{"formula": "TiVN2", "sg": "P4/mmm, #123", "xc": "r2SCAN", "highest phonon frequency ω_max [cm⁻¹]": 638}
{"formula": "BaZn2Si2", "sg": "I4/mmm, #139", "xc": "r2SCAN", "highest phonon frequency ω_max [cm⁻¹]": 373, "centroid of the phonon DOS [cm⁻¹]": 169, "Debye temperature θD from the average phonon frequency [K]": 324, "width of the largest phonon bandgap [cm⁻¹]": 64, "zero-point energy correction [meV per atom]": 31.4, "specific heat at constant volume at 298 K [J g⁻¹ K⁻¹]": 0.360}
{"formula": "Fe3GaGe2", "sg": "P6/mmm", "xc": "r2SCAN", "highest phonon frequency ω_max [cm⁻¹]": 321, "centroid of the phonon DOS [cm⁻¹]": 201, "Debye temperature θD from the average phonon frequency [K]": 385, "width of the largest phonon bandgap [cm⁻¹]": 0, "zero-point energy correction [meV per atom]": 37.4, "specific heat at constant volume at 298 K [J g⁻¹ K⁻¹]": 0.359}
{"formula": "Ba3YRhO6", "sg": "R-3c, #167", "xc": "r2SCAN", "highest phonon frequency ω_max [cm⁻¹]": 562, "frequency of the highest longitudinal optical (LO) mode at the Γ point [cm⁻¹]": 562, "centroid of the phonon DOS [cm⁻¹]": 270, "Debye temperature θD from the average phonon frequency [K]": 518, "width of the largest phonon bandgap [cm⁻¹]": 0, "zero-point energy correction [meV per atom]": 50.2}
{"formula": "MgMnTeO6", "sg": "P-31c, #163", "xc": "r2SCAN+U", "highest phonon frequency ω_max [cm⁻¹]": 733, "centroid of the phonon DOS [cm⁻¹]": 426, "Debye temperature θD from the average phonon frequency [K]": 817, "width of the largest phonon bandgap [cm⁻¹]": 54, "zero-point energy correction [meV per atom]": 79.2, "specific heat at constant volume at 298 K [J g⁻¹ K⁻¹]": 0.519}
{"formula": "BaAlSi5O2N7", "sg": "P1, #1", "xc": "r2SCAN", "highest phonon frequency ω_max [cm⁻¹]": 1186, "frequency of the highest longitudinal optical (LO) mode at the Γ point [cm⁻¹]": 1186, "centroid of the phonon DOS [cm⁻¹]": 555, "Debye temperature θD from the average phonon frequency [K]": 1064, "width of the largest phonon bandgap [cm⁻¹]": 70, "zero-point energy correction [meV per atom]": 103.2}
{"formula": "AgP3O9", "sg": "C2221, #20", "xc": "r2SCAN", "highest phonon frequency ω_max [cm⁻¹]": 1209, "frequency of the highest longitudinal optical (LO) mode at the Γ point [cm⁻¹]": 1192}
{"formula": "BaMg2P2", "sg": "P-3m1", "xc": "r2SCAN+rVV10", "highest phonon frequency ω_max [cm⁻¹]": 372, "frequency of the highest longitudinal optical (LO) mode at the Γ point [cm⁻¹]": 372, "centroid of the phonon DOS [cm⁻¹]": 209, "Debye temperature θD from the average phonon frequency [K]": 401, "width of the largest phonon bandgap [cm⁻¹]": 0, "zero-point energy correction [meV per atom]": 38.8}
{"formula": "LiCu2BP2O8(OH)2", "sg": "C2/c, #15", "xc": "r2SCAN", "highest phonon frequency ω_max [cm⁻¹]": 3688, "frequency of the highest longitudinal optical (LO) mode at the Γ point [cm⁻¹]": 3688, "centroid of the phonon DOS [cm⁻¹]": 639, "Debye temperature θD from the average phonon frequency [K]": 1226, "width of the largest phonon bandgap [cm⁻¹]": 2442, "zero-point energy correction [meV per atom]": 118.8}
{"formula": "MnScIrO6", "sg": "P-31c, #163", "xc": "r2SCAN+U", "remark": "may be too low, without LO-TO splitting", "highest phonon frequency ω_max [cm⁻¹]": 624}
{"formula": "ZnNiF4", "sg": "P-1, #2", "xc": "r2SCAN+U", "highest phonon frequency ω_max [cm⁻¹]": 609, "frequency of the highest longitudinal optical (LO) mode at the Γ point [cm⁻¹]": 609, "centroid of the phonon DOS [cm⁻¹]": 268, "Debye temperature θD from the average phonon frequency [K]": 514, "width of the largest phonon bandgap [cm⁻¹]": 44, "zero-point energy correction [meV per atom]": 49.9}
{"formula": "BaCa2Ti2H14", "sg": "I4/mmm", "xc": "r2SCAN", "highest phonon frequency ω_max [cm⁻¹]": 1508, "centroid of the phonon DOS [cm⁻¹]": 814, "Debye temperature θD from the average phonon frequency [K]": 1561, "width of the largest phonon bandgap [cm⁻¹]": 134, "zero-point energy correction [meV per atom]": 151.3, "specific heat at constant volume at 298 K [J g⁻¹ K⁻¹]": 0.577}